DFT results

crystal	space group	case	functional	result
D022 NbPd₃	-	-	PET-OMAD-S (machine-learned potential)	S_298.15 136.88 J/(mol K)
RbBaAs	P6₃/mmc, No. 194	element: Ba	PET-OMAD, harmonic (on a structure that the potential relaxed and DFT didn't)	ω_upper/ω_lower of the lowest phonon gap (MLIP, 1 if none) 1; vibrational zero-point energy calculated with a machine learning force field 14.8 meV per atom; vibrational contribution to the entropy at T = 298 K (ML potential) 153.6 J/(mol K); harmonic heat capacity at 298 K by a learned potential 73.8 J/(mol K); Ba-projected average phonon frequency ⟨ω⟩ (ML potential) 81 cm⁻¹; 1D u_rms (Ba, 298 K, ML potential) 0.133 Å
MgPd₆BBi	F4̄3m, No. 216	-	a learned potential, quasi-harmonic to first order, at constant pressure, on a structure that the potential relaxed and DFT didn't	heat capacity at constant pressure at 300 K by a learned potential 212.4 J/(mol K)
Ir₂BeZn	Fm3̄m, No. 225	element: Zn	a learned potential, harmonic, at constant volume, on a structure that the potential relaxed and DFT didn't	harmonic heat capacity at 298 K by a learned potential 90.4 J/(mol K)